First-principles data

Task: estimate the r2SCAN result for La$_2$RuIn intermetallic [Cmcm, No. 63].
Answer: In 5s electron count per atom (filled states) 1.3, centre of gravity of the occupied In 5s states with respect to the Fermi energy -5.36 eV, In 5p electron count per atom (filled states) 1.9 and centre of gravity of the occupied In 5p states with respect to the Fermi energy -1.65 eV

Task: estimate the r²SCAN+rVV10 result for rubidium cerium scandium selenide (Rb$_2$CeScSe$_4$) [P2/m, No. 10].
Answer: Sc-site V$_{zz}$ 0.88 ×10²¹ V/m², scandium electric field gradient (EFG) asymmetry parameter 0.50, absolute value of the nuclear quadrupole coupling constant of scandium 4.68 MHz and highest NQR transition frequency for Sc 0.976 MHz